We ran PBEsol+DMFT on monoclinic Ga4VTa3 (space group Cm) and found that its γ_el is 7.648 mJ/(mol K²).